| Formula | Symmetry | Functional | Reflectance at 450 nm [%] | Reflectance at 550 nm [%] | Reflectance at 633 nm [%] | Reflectance at 650 nm [%] |
|---|---|---|---|---|---|---|
| tetragonal B2 C1 Pd2 Sr1 | No. 139 | r2SCAN | 44 | 41 | 40 | 41 |
| rhombohedral Ni2 Ti2 Zn3 | No. 166 | r2SCAN | 46 | 51 | 60 | 60 |
| trigonal C2 Cr3 Ga2 Mo1 | No. 156 | r2SCAN | 48 | 53 | 50 | 49 |
| NbNiRuPt | Pmmm | r2SCAN | 63 | 65 | 65 | 65 |
| tetragonal Ca4 N1 Te2 | No. 139 | r2SCAN+rVV10 | 20 | 12 | 8 | 8 |
| orthorhombic Ge3 Mo1 V12 | No. 47 | r2SCAN | 59 | 60 | 61 | 62 |
| orthorhombic Ag5 Ge1 | No. 65 | r2SCAN | 67 | 71 | 73 | 73 |
| MgPd2Al2 | P-3m1 | r2SCAN | 45 | 48 | 64 | 65 |
| orthorhombic Cu1 Pd2 Pt1 | No. 65 | r2SCAN | 65 | 70 | 73 | 73 |
| triclinic Sn1 Zn3 | No. 2 | r2SCAN | 81 | 79 | 78 | 78 |
| rhombohedral Ge2 Pd1 Y1 | No. 166 | r2SCAN | 47 | 49 | 50 | 49 |
| TaFeRuIr | Pmmm | r2SCAN | 59 | 56 | 52 | 52 |
| monoclinic Co1 Mg2 Si2 | No. 12 | r2SCAN | 50 | 49 | 47 | 47 |
| monoclinic Ag1 Au1 Ba4 I2 | No. 10 | r2SCAN+rVV10 | 16 | 18 | 28 | 29 |
| tetragonal Ca1 P2 Sn2 Sr1 | No. 99 | r2SCAN+rVV10 | 34 | 42 | 40 | 37 |
| monoclinic Ba1 Nb1 S4 | No. 15 | r2SCAN+rVV10 | 24 | 23 | 25 | 25 |